Computed values

- corundum-type In2O3 (R-3c), -0.8% biaxial strain in the (0001) plane: DFT (PBEsol) lowest optical phonon at the zone centre (negative if imaginary) 123.0 cm⁻¹
- ordered TiGe0.5Si0.5O4 (C2/m): rigid-ion Morse (force field) lowest optical phonon at the zone centre (negative if imaginary) 167.1 cm⁻¹
- alpha-GeTe, +3% biaxial strain in the (11-20) plane, other dimensions held: DFT-LDA lowest optical phonon at the zone centre (negative if imaginary) 73.56 cm⁻¹
- TiIrAl (I4mm): MACE-MPA-0 (machine-learned potential) lowest optical phonon at the zone centre (negative if imaginary) 121.1 cm⁻¹
- β-ZrNCl, at 4.5 GPa: PBE+D3(BJ) lowest optical phonon at the zone centre (negative if imaginary) 133.9 cm⁻¹, mean lattice thermal conductivity at 300 K 14.78 W/(m K), lattice thermal conductivity across the c axis at 300 K 20.03 W/(m K), lattice thermal conductivity along the c axis at 300 K 4.263 W/(m K), mean lattice thermal conductivity at 300 K with a single isotope of each element 15.81 W/(m K)
- HfNiGe (F-43m): WC lowest optical phonon at the zone centre (negative if imaginary) 198.3 cm⁻¹
- O3-NaScO2, +1% biaxial strain in the (0001) plane: DFT (PBEsol) lowest optical phonon at the zone centre (negative if imaginary) 163.1 cm⁻¹, mean lattice thermal conductivity at 300 K 10.12 W/(m K), lattice thermal conductivity across the c axis at 300 K 12.55 W/(m K), mean lattice thermal conductivity at 300 K with a single isotope of each element 10.12 W/(m K)
- Hf2TaWN2 (P4mm): PET-OMat-S (machine-learned potential) lowest optical phonon at the zone centre (negative if imaginary) 68.99 cm⁻¹
- Pb2CdTe3 (P-3m1): DFT (PBEsol) lowest optical phonon at the zone centre (negative if imaginary) 50.40 cm⁻¹
- B3 ZnO, +3% biaxial strain in the (111) plane, other dimensions held: rigid-ion Morse (force field) lowest optical phonon at the zone centre (negative if imaginary) 397.6 cm⁻¹
- KZnAs (P6_3/mmc), +0.5% uniaxial strain along [0001]: DFT (PBEsol) lowest optical phonon at the zone centre (negative if imaginary) 44.24 cm⁻¹, mean lattice thermal conductivity at 300 K 3.085 W/(m K), lattice thermal conductivity across the c axis at 300 K 4.086 W/(m K), lattice thermal conductivity along the c axis at 300 K 1.082 W/(m K), mean lattice thermal conductivity at 300 K with a single isotope of each element 3.122 W/(m K)
- GaAl2Sb2As (I-4m2): PET-MAD-S 1.6 (machine-learned potential) lowest optical phonon at the zone centre (negative if imaginary) 63.89 cm⁻¹, mean lattice thermal conductivity at 300 K 25.85 W/(m K), lattice thermal conductivity across the c axis at 300 K 28.25 W/(m K), mean lattice thermal conductivity at 300 K with a single isotope of each element 26.29 W/(m K)
- ordered Sc0.5In0.5N (P-4m2), +1.2% uniaxial strain along [001]: DFT (PBEsol) lowest optical phonon at the zone centre (negative if imaginary) 157.2 cm⁻¹, mean lattice thermal conductivity at 300 K 54.97 W/(m K), lattice thermal conductivity across the c axis at 300 K 64.06 W/(m K), lattice thermal conductivity along the c axis at 300 K 36.78 W/(m K), mean lattice thermal conductivity at 300 K with a single isotope of each element 55.26 W/(m K)
- TiNi2Al (Fm-3m): r2SCAN meta-GGA lowest optical phonon at the zone centre (negative if imaginary) 114.7 cm⁻¹
- ordered Mg0.5Cd0.5Te (P3m1): DFT (PBEsol) lowest optical phonon at the zone centre (negative if imaginary) 31.38 cm⁻¹, mean lattice thermal conductivity at 300 K 4.593 W/(m K), lattice thermal conductivity across the c axis at 300 K 4.720 W/(m K), lattice thermal conductivity along the c axis at 300 K 4.339 W/(m K), mean lattice thermal conductivity at 300 K with a single isotope of each element 4.677 W/(m K)
- rock-salt NbC (Fm-3m), +2.4% uniaxial strain along [110], other dimensions held: r2SCAN meta-GGA lowest optical phonon at the zone centre (negative if imaginary) 469.3 cm⁻¹